First-principles data

r²SCAN+rVV10 predicts that monoclinic ZnPSeS₂ (C2/m) has a monolayer electron affinity of 3.70 eV, a layer thickness between outermost atomic planes of 3.44 Å, a lattice strain on going from bulk to free-standing monolayer of 0.0 %, a layer-to-layer distance in the crystal of 6.62 Å and a minimum interatomic separation between neighbouring layers of 3.82 Å. r²SCAN+rVV10 predicts that HfTeSe (C2/m) has a monolayer electron affinity of 4.83 eV, a layer thickness between outermost atomic planes of 3.58 Å, a lattice strain on going from bulk to free-standing monolayer of 0.0 %, a layer-to-layer distance in the crystal of 6.56 Å and a minimum interatomic separation between neighbouring layers of 3.89 Å.